Calculated properties

| crystal | space group | functional | remark | result |
|---|---|---|---|---|
| ordered MgS0.5Se0.5 | R-3m | PBEsol | - | unit cell volume (hexagonal axes, 12 atoms) 225.4 Å³ |
| ordered SrZr0.5Ti0.5O3 | Pmm2 | PBEsol+U | doubtful | unit cell volume (10 atoms) 130.6 Å³ |
| GeBi2Se2Te2 | R-3m | r2SCAN+rVV10 | - | unit cell volume (hexagonal axes) 592.7 Å³; number of atoms in the cell 21 |
| Al2Ni9Zn11Li2O24 | P-3m1 | r2SCAN+U | - | unit cell volume 445.9 Å³; number of formula units Z 1 |